DFT results

Ag(111) on Na2O(111) (antifluorite structure); r2SCAN+rVV10 (remark: this method failed a lab check: a work of adhesion's change between two substrates); separation work 0.510 J m⁻²; work of adhesion (capped at twice the metal surface energy) 0.512 J m⁻²; θc 126 deg
TiH2(101) (I4/mmm) on top of Ba2PCl(0001) (R-3m); r2SCAN+rVV10 (remark: this method failed a lab check: work of separation); ideal work of separation (W_sep) 0.390 J m⁻²
W(110) (Im-3m) on top of HfO2(100) (P4_2/nmc), coincidence cell 2; r2SCAN+rVV10 (remark: this method failed a lab check: work of separation); ideal work of separation (W_sep) 2.00 J m⁻²
NaInS2(10-14) (R-3m) on top of FeS2(100) (Pa-3); r2SCAN+rVV10; ideal work of separation (W_sep) 0.926 J m⁻²; smallest cross-interface atomic separation 2.53 Å; interfacial dipole -0.658 eV
I-4 Cu2ZnGeTe4(100) on Pnma BiCuS2(001); r2SCAN+rVV10; ideal work of separation (W_sep) 0.32 J m⁻²; smallest cross-interface atomic separation 2.26 Å; interfacial dipole -0.26 eV
Nb(110) (Im-3m) on top of MgWO4(010) (P2/c); r2SCAN+rVV10 (remark: this method failed a lab check: work of separation); ideal work of separation (W_sep) 1.58 J m⁻²
Al(110) (Fm-3m) on top of La2Zr2O7(110) (Fd-3m); r2SCAN+rVV10 (remark: this method failed a lab check: work of separation); ideal work of separation (W_sep) 1.02 J m⁻²
CaTe(100) (Fm-3m) on top of BaSi2O5(100) (Pnma); r2SCAN+rVV10; ideal work of separation (W_sep) 0.433 J m⁻²; smallest cross-interface atomic separation 2.40 Å; interfacial dipole 2.53 eV
BaSrTi2O6(100) (I4mm) [perovskite (110)] on top of AlInP2(112) (P-4m2) [zincblende (110)]; r2SCAN+rVV10; ideal work of separation (W_sep) 1.38 J m⁻²; smallest cross-interface atomic separation 1.81 Å; interfacial dipole -2.00 eV
Pd4Se(001) (P-42_1c) on top of Cu(111) (Fm-3m), coincidence cell 4; r2SCAN+rVV10; ideal work of separation (W_sep) 3.26 J m⁻²; smallest cross-interface atomic separation 2.39 Å; Φ(film) − Φ(substrate) -0.131 eV
PaIr3(100) (Pm-3m) on top of ZrH2(101) (I4/mmm); r2SCAN+rVV10; ideal work of separation (W_sep) 4.10 J m⁻²; smallest cross-interface atomic separation 1.76 Å; Φ(film) − Φ(substrate) 1.37 eV
Na(110)/orthorhombic perovskite-type SrHfO3(001) stack; r2SCAN+rVV10 (remark: this method failed a lab check: a work of adhesion's change between two substrates); separation work 0.730 J m⁻²; work of adhesion (capped at twice the metal surface energy) 0.526 J m⁻²; θc 0 deg
P4mm PbTiO3(210) on I-4 Cu2ZnGeTe4(001); r2SCAN+rVV10; ideal work of separation (W_sep) 1.13 J m⁻²; smallest cross-interface atomic separation 1.81 Å; interfacial dipole -0.818 eV
WC(10-10) (P-6m2) on top of MgAg(100) (Pm-3m); r2SCAN+rVV10; ideal work of separation (W_sep) 2.55 J m⁻²; smallest cross-interface atomic separation 2.17 Å; Φ(film) − Φ(substrate) 1.91 eV
Cd(0001)/B-terminated aluminium diboride-type ScB2(11−21) stack; r2SCAN+rVV10; separation work 1.77 J m⁻²; work of adhesion (capped at twice the metal surface energy) 0.92 J m⁻²; θc 0 deg; vertical distance across the interface 1.77 Å
YGa2(10-11) (P6/mmm) on top of Si3N4(10-10) (P6_3/m); r2SCAN+rVV10 (remark: this method failed a lab check: work of separation); ideal work of separation (W_sep) 2.45 J m⁻²
SrHfO3(010) (Pnma) on top of SrTiO3(100) (Pm-3m); r2SCAN+rVV10; ideal work of separation (W_sep) 3.04 J m⁻²; smallest cross-interface atomic separation 1.95 Å; interfacial dipole -2.71 eV
I41/amd Sn(100) on Cmcm ScGe2(010); r2SCAN+rVV10; ideal work of separation (W_sep) 1.57 J m⁻²; smallest cross-interface atomic separation 2.71 Å; Φ(film) − Φ(substrate) -1.05 eV
CoB(001) (Pnma) on top of RuAs2(010) (Pnnm); r2SCAN+rVV10 (remark: this method failed a lab check: work of separation); ideal work of separation (W_sep) 2.75 J m⁻²
Pd(111)/fluorite-type CoSi2(111) stack; r2SCAN+rVV10 (remark: this method failed its lab check); separation work 4.20 J m⁻²; work of adhesion (capped at twice the metal surface energy) 3.78 J m⁻²; θc 0 deg
C(0001) (P6_3/mmc) on top of Al2O3(0001) (R-3c); r2SCAN+rVV10 (remark: this method failed a lab check: work of separation); ideal work of separation (W_sep) 0.504 J m⁻²
HfIr3(100) (Pm-3m) on top of ZrSe2(0001) (P-3m1); r2SCAN+rVV10 (remark: this method failed a lab check: work of separation); ideal work of separation (W_sep) 1.63 J m⁻²
HfN(100) (Fm-3m) on top of Cu2ZnGeS4(001) (I-42m); r2SCAN+rVV10 (remark: this method failed a lab check: work of separation); ideal work of separation (W_sep) 1.68 J m⁻²
Pt(111) (Fm-3m) on top of InGaAs2(100) (P-4m2) [zincblende (110)]; r2SCAN+rVV10 (remark: this method failed a lab check: work of separation); ideal work of separation (W_sep) 2.42 J m⁻²